{"compound": "SrMg2N2", "space_group": "P-3m1, trigonal", "system": "conduction-band electrons", "method": "r2SCAN with spin–orbit coupling", "Seebeck coefficient at 900 K (doping 1e+18 per cm³) [μV/K]": -680, "Seebeck coefficient at 900 K (doping 1e+19 per cm³) [μV/K]": -482, "Seebeck coefficient at 900 K (doping 1e+20 per cm³) [μV/K]": -289, "Seebeck coefficient at 900 K (doping 1e+21 per cm³) [μV/K]": -122}
{"compound": "Ba2InO3Br", "space_group": "P4/nmm", "system": "electrons", "method": "HSE06 with spin–orbit coupling", "Seebeck coefficient at 900 K (doping 1e+18 per cm³) [μV/K]": -519, "Seebeck coefficient at 900 K (doping 1e+19 per cm³) [μV/K]": -324, "Seebeck coefficient at 900 K (doping 1e+20 per cm³) [μV/K]": -151}
{"compound": "Ag2BeSiTe4", "space_group": "I-4, tetragonal", "system": "valence-band holes", "method": "HSE06 with spin–orbit coupling", "Seebeck coefficient at 900 K (doping 1e+18 per cm³) [μV/K]": 605, "Seebeck coefficient at 900 K (doping 1e+19 per cm³) [μV/K]": 410, "Seebeck coefficient at 900 K (doping 1e+20 per cm³) [μV/K]": 233, "Seebeck coefficient at 900 K (doping 1e+21 per cm³) [μV/K]": 100}
{"compound": "HfCoP", "space_group": "Pnma, orthorhombic", "system": "valence-band holes", "method": "r2SCAN with spin–orbit coupling", "remark": "The undoped crystal's own electrons and holes change the coefficient by 10 μV/K or more up to 10²¹ per cm³ at 300 K, up to 10²¹ at 600 K and up to 10²¹ at 900 K, and the second set's often at heavier doping and lower temperature too. Those values, of which some even have their sign reversed, hang on the overlap, and on giving electrons and holes the same relaxation time. r2SCAN can close a real gap. HSE06 gives these bands no gap", "Seebeck coefficient at 900 K (doping 1e+18 per cm³) [μV/K]": -39, "Seebeck coefficient at 900 K (doping 1e+19 per cm³) [μV/K]": -38, "Seebeck coefficient at 900 K (doping 1e+20 per cm³) [μV/K]": -34, "Seebeck coefficient at 900 K (doping 1e+21 per cm³) [μV/K]": 16}
{"compound": "WMo3Te2S6", "space_group": "P-6m2", "system": "electrons", "method": "r2SCAN with spin–orbit coupling", "remark": "The undoped crystal's own electrons and holes change the coefficient by 10 μV/K or more up to 10²⁰ per cm³ at 300 K, up to 10²⁰ at 600 K and up to 10²¹ at 900 K, and the second set's often at heavier doping and lower temperature too. Those values, of which some even have their sign reversed, hang on the overlap, and on giving electrons and holes the same relaxation time. r2SCAN can close a real gap", "Seebeck coefficient at 900 K (doping 1e+18 per cm³) [μV/K]": -2, "Seebeck coefficient at 900 K (doping 1e+19 per cm³) [μV/K]": -3, "Seebeck coefficient at 900 K (doping 1e+20 per cm³) [μV/K]": -16, "Seebeck coefficient at 900 K (doping 1e+21 per cm³) [μV/K]": -70}
{"compound": "W2MoSe4S2", "space_group": "P3m1, trigonal", "system": "conduction-band electrons", "method": "r2SCAN with spin–orbit coupling", "remark": "The undoped crystal's own electrons and holes change the coefficient by 10 μV/K or more up to 10¹⁸ per cm³ at 600 K and up to 10¹⁹ at 900 K, and the second set's often at heavier doping and lower temperature too. Those values hang on the gap, and on giving electrons and holes the same relaxation time. r2SCAN usually makes a gap too narrow. HSE06 gives these bands a gap of 0.84 eV", "Seebeck coefficient at 900 K (doping 1e+18 per cm³) [μV/K]": -234, "Seebeck coefficient at 900 K (doping 1e+19 per cm³) [μV/K]": -354, "Seebeck coefficient at 900 K (doping 1e+20 per cm³) [μV/K]": -182, "Seebeck coefficient at 900 K (doping 1e+21 per cm³) [μV/K]": -86}
{"compound": "Bi3SbTe6", "space_group": "R-3m, rhombohedral", "system": "conduction-band electrons", "method": "HSE06 with spin–orbit coupling", "Seebeck coefficient at 900 K (doping 1e+18 per cm³) [μV/K]": 5, "Seebeck coefficient at 900 K (doping 1e+19 per cm³) [μV/K]": -21, "Seebeck coefficient at 900 K (doping 1e+20 per cm³) [μV/K]": -105}
{"compound": "Na3AlAs2", "space_group": "Ibam, orthorhombic", "system": "valence-band holes", "method": "HSE06 with spin–orbit coupling", "Seebeck coefficient at 900 K (doping 1e+18 per cm³) [μV/K]": 768, "Seebeck coefficient at 900 K (doping 1e+19 per cm³) [μV/K]": 569, "Seebeck coefficient at 900 K (doping 1e+20 per cm³) [μV/K]": 371, "Seebeck coefficient at 900 K (doping 1e+21 per cm³) [μV/K]": 176}
{"compound": "NiAs-type magnesium selenide", "space_group": "P6_3/mmc, hexagonal", "system": "valence-band holes", "method": "r2SCAN with spin–orbit coupling", "Seebeck coefficient at 900 K (doping 1e+18 per cm³) [μV/K]": 723, "Seebeck coefficient at 900 K (doping 1e+19 per cm³) [μV/K]": 525, "Seebeck coefficient at 900 K (doping 1e+20 per cm³) [μV/K]": 331, "Seebeck coefficient at 900 K (doping 1e+21 per cm³) [μV/K]": 157}
{"compound": "rhombohedral Ba2BiTaO6", "system": "conduction-band electrons", "method": "HSE06 with spin–orbit coupling", "Seebeck coefficient at 900 K (doping 1e+18 per cm³) [μV/K]": -686, "Seebeck coefficient at 900 K (doping 1e+19 per cm³) [μV/K]": -489, "Seebeck coefficient at 900 K (doping 1e+20 per cm³) [μV/K]": -295, "Seebeck coefficient at 900 K (doping 1e+21 per cm³) [μV/K]": -129}
{"compound": "Li5Pt2H9", "space_group": "I4/mcm, tetragonal", "system": "conduction-band electrons", "method": "HSE06 with spin–orbit coupling", "Seebeck coefficient at 900 K (doping 1e+18 per cm³) [μV/K]": -408, "Seebeck coefficient at 900 K (doping 1e+19 per cm³) [μV/K]": -329, "Seebeck coefficient at 900 K (doping 1e+20 per cm³) [μV/K]": -150}
{"compound": "potassium dimesoperiodate (K4I2O9)", "space_group": "P6_3/mmc, hexagonal", "system": "valence-band holes", "method": "HSE06 with spin–orbit coupling", "remark": "The holes are so heavy that they may hop rather than move in bands, which the calculation assumes", "Seebeck coefficient at 900 K (doping 1e+18 per cm³) [μV/K]": 766, "Seebeck coefficient at 900 K (doping 1e+19 per cm³) [μV/K]": 567, "Seebeck coefficient at 900 K (doping 1e+20 per cm³) [μV/K]": 368, "Seebeck coefficient at 900 K (doping 1e+21 per cm³) [μV/K]": 168}
{"compound": "ReP3", "space_group": "Pnma, orthorhombic", "system": "valence-band holes", "method": "r2SCAN with spin–orbit coupling", "remark": "The undoped crystal's own electrons and holes change the coefficient by 10 μV/K or more up to 10¹⁸ per cm³ at 300 K, up to 10²⁰ at 600 K and up to 10²⁰ at 900 K, and the second set's often at heavier doping and lower temperature too. Those values, of which some even have their sign reversed, hang on the gap, and on giving electrons and holes the same relaxation time. r2SCAN usually makes a gap too narrow", "Seebeck coefficient at 900 K (doping 1e+18 per cm³) [μV/K]": -50, "Seebeck coefficient at 900 K (doping 1e+19 per cm³) [μV/K]": -36, "Seebeck coefficient at 900 K (doping 1e+20 per cm³) [μV/K]": 76, "Seebeck coefficient at 900 K (doping 1e+21 per cm³) [μV/K]": 112}
{"compound": "AgCuZnSnTe4", "space_group": "I-4, tetragonal", "system": "valence-band holes", "method": "HSE06 with spin–orbit coupling", "Seebeck coefficient at 900 K (doping 1e+18 per cm³) [μV/K]": -60, "Seebeck coefficient at 900 K (doping 1e+19 per cm³) [μV/K]": 90, "Seebeck coefficient at 900 K (doping 1e+20 per cm³) [μV/K]": 199, "Seebeck coefficient at 900 K (doping 1e+21 per cm³) [μV/K]": 84}
{"compound": "rock-salt barium selenide", "system": "valence-band holes", "method": "HSE06 with spin–orbit coupling", "Seebeck coefficient at 900 K (doping 1e+18 per cm³) [μV/K]": 731, "Seebeck coefficient at 900 K (doping 1e+19 per cm³) [μV/K]": 533, "Seebeck coefficient at 900 K (doping 1e+20 per cm³) [μV/K]": 340, "Seebeck coefficient at 900 K (doping 1e+21 per cm³) [μV/K]": 176}
{"compound": "calcium nitride bromide (Ca2NBr)", "space_group": "R-3m, rhombohedral", "system": "conduction-band electrons", "method": "HSE06 with spin–orbit coupling", "Seebeck coefficient at 900 K (doping 1e+18 per cm³) [μV/K]": -677, "Seebeck coefficient at 900 K (doping 1e+19 per cm³) [μV/K]": -479, "Seebeck coefficient at 900 K (doping 1e+20 per cm³) [μV/K]": -284, "Seebeck coefficient at 900 K (doping 1e+21 per cm³) [μV/K]": -116}
{"compound": "CaBiCuS3", "space_group": "P2_1/m, monoclinic", "system": "valence-band holes", "method": "HSE06 with spin–orbit coupling", "Seebeck coefficient at 900 K (doping 1e+18 per cm³) [μV/K]": 644, "Seebeck coefficient at 900 K (doping 1e+19 per cm³) [μV/K]": 499, "Seebeck coefficient at 900 K (doping 1e+20 per cm³) [μV/K]": 300, "Seebeck coefficient at 900 K (doping 1e+21 per cm³) [μV/K]": 100}
{"compound": "YRhTe", "space_group": "F-43m, cubic", "system": "valence-band holes", "method": "r2SCAN with spin–orbit coupling", "remark": "The undoped crystal's own electrons and holes change the coefficient by 10 μV/K or more up to 10¹⁹ per cm³ at 900 K, and the second set's often at heavier doping and lower temperature too. Those values hang on the gap, and on giving electrons and holes the same relaxation time. r2SCAN usually makes a gap too narrow. HSE06 gives these bands a gap of 0.79 eV", "Seebeck coefficient at 900 K (doping 1e+18 per cm³) [μV/K]": 201, "Seebeck coefficient at 900 K (doping 1e+19 per cm³) [μV/K]": 358, "Seebeck coefficient at 900 K (doping 1e+20 per cm³) [μV/K]": 201, "Seebeck coefficient at 900 K (doping 1e+21 per cm³) [μV/K]": 90}
{"compound": "TlAgSe", "space_group": "Pnma", "system": "electrons", "method": "HSE06 with spin–orbit coupling", "Seebeck coefficient at 900 K (doping 1e+18 per cm³) [μV/K]": -563, "Seebeck coefficient at 900 K (doping 1e+19 per cm³) [μV/K]": -406, "Seebeck coefficient at 900 K (doping 1e+20 per cm³) [μV/K]": -225, "Seebeck coefficient at 900 K (doping 1e+21 per cm³) [μV/K]": -100}
{"compound": "LiLaGe2", "space_group": "Pnma", "system": "holes", "method": "HSE06 with spin–orbit coupling", "Seebeck coefficient at 900 K (doping 1e+18 per cm³) [μV/K]": 0, "Seebeck coefficient at 900 K (doping 1e+19 per cm³) [μV/K]": 0, "Seebeck coefficient at 900 K (doping 1e+20 per cm³) [μV/K]": 1, "Seebeck coefficient at 900 K (doping 1e+21 per cm³) [μV/K]": 2}
{"compound": "Sr3ScRhO6", "space_group": "R-3c, rhombohedral", "system": "valence-band holes", "method": "r2SCAN with spin–orbit coupling", "Seebeck coefficient at 900 K (doping 1e+18 per cm³) [μV/K]": 830, "Seebeck coefficient at 900 K (doping 1e+19 per cm³) [μV/K]": 631, "Seebeck coefficient at 900 K (doping 1e+20 per cm³) [μV/K]": 433, "Seebeck coefficient at 900 K (doping 1e+21 per cm³) [μV/K]": 237}
{"compound": "ZnSbF7", "space_group": "Imma", "system": "holes", "method": "HSE06 with spin–orbit coupling", "Seebeck coefficient at 900 K (doping 1e+18 per cm³) [μV/K]": 735, "Seebeck coefficient at 900 K (doping 1e+19 per cm³) [μV/K]": 537, "Seebeck coefficient at 900 K (doping 1e+20 per cm³) [μV/K]": 339, "Seebeck coefficient at 900 K (doping 1e+21 per cm³) [μV/K]": 147}
{"compound": "GaSiS3", "space_group": "P-31m, trigonal", "system": "conduction-band electrons", "method": "HSE06 with spin–orbit coupling", "Seebeck coefficient at 900 K (doping 1e+18 per cm³) [μV/K]": -687, "Seebeck coefficient at 900 K (doping 1e+19 per cm³) [μV/K]": -489, "Seebeck coefficient at 900 K (doping 1e+20 per cm³) [μV/K]": -294, "Seebeck coefficient at 900 K (doping 1e+21 per cm³) [μV/K]": -121}
{"compound": "Sr6YAl(BO3)6", "space_group": "R-3", "system": "electrons", "method": "HSE06 with spin–orbit coupling", "Seebeck coefficient at 900 K (doping 1e+18 per cm³) [μV/K]": -550, "Seebeck coefficient at 900 K (doping 1e+19 per cm³) [μV/K]": -354, "Seebeck coefficient at 900 K (doping 1e+20 per cm³) [μV/K]": -170, "Seebeck coefficient at 900 K (doping 1e+21 per cm³) [μV/K]": -43}